First-principles data

a PbI2/BiOBr van der Waals heterostructure was studied in HSE06 with r2SCAN's spin-orbit shift, where its theoretical energy gap of the bottom layer equals 3.08 eV and its theoretical energy gap of the top layer equals 2.54 eV.

a HfS2/PdSe2 van der Waals heterostructure was studied in HSE06 with r2SCAN's spin-orbit shift, where its theoretical energy gap of the bottom layer equals 2.25 eV and its theoretical energy gap of the top layer equals 2.01 eV.

a ZrNBr/HgI2 van der Waals heterostructure was studied in HSE06 with r2SCAN's spin-orbit shift, where its theoretical energy gap of the bottom layer equals 2.56 eV and its theoretical energy gap of the top layer equals 2.58 eV.

ZrSe3 on Cu2WS4 was studied in HSE06 with r2SCAN's spin-orbit shift, where its theoretical energy gap of the bottom layer equals 2.485 eV and its theoretical energy gap of the top layer equals 1.222 eV.